DFT results

HSE06+D3 gives MoSeS (P-6m2) an enthalpy of formation of -0.85 eV/atom.